- Ti2Ru3Ga (#164), neutral titanium-on-ruthenium antisite defect (next to 1 Ga, 6 Ru and 7 Ti), simulation box of 36 atoms: HSE06 density of states within about 0.4 eV of the Fermi level 0.350 states/eV per atom
- Ti2Mo2Se5Te3 (#156), lattice parameters set to W2Mo2Se5Te3 values: revTPSS density of states within about 0.4 eV of the Fermi level 0.445 states/eV per atom
- Ta8NbV5 (Pm), -2% uniaxial strain along [100]: PBEsol density of states within about 0.4 eV of the Fermi level 1.443 states/eV per atom, energy relative to the unstrained cell 2.663 meV/atom, uniaxial stress, positive in tension -2.593 GPa
- AgIn5 (#140), pressurized to 1 GPa: PBEsol (remark: doubtful) density of states within about 0.4 eV of the Fermi level 0.365 states/eV per atom
- PuPt (#63): PBEsol density of states within about 0.4 eV of the Fermi level 3.232 states/eV per atom, spin polarisation near the Fermi level 85.43 %, largest spin moment on one atom 4.809 μB
- GeSi6C (#25), tin-on-silicon substitution (site 1 of 6), substitution level 1/48: SG4 density of states within about 0.4 eV of the Fermi level 0.121 states/eV per atom
- Ti5Si3 (#193), carbon-on-silicon substitution, 8.33% C substitution: r2SCAN+D3(BJ)-ATM density of states within about 0.4 eV of the Fermi level 0.639 states/eV per atom
- Ti3Te2 (I4/mmm): r2SCAN+D3(BJ) density of states within about 0.4 eV of the Fermi level 0.765 states/eV per atom
- Sr3BiO6 (#148), tin-on-bismuth substitution, substitution level 1/4: vdW-DF-C09 density of states within about 0.4 eV of the Fermi level 1.133 states/eV per atom
- FeAl5 (#11), neutral iron interstitial, simulation box of 36 atoms: r2SCAN density of states within about 0.4 eV of the Fermi level 0.385 states/eV per atom
- CrCo3Sb4 (#164), uud state: HSE06 density of states within about 0.4 eV of the Fermi level 0.294 states/eV per atom, spin polarisation near the Fermi level 2.16 %, largest spin moment on one atom 3.415 μB
- TaOsRh2 (#12): r2SCAN density of states within about 0.4 eV of the Fermi level 0.652 states/eV per atom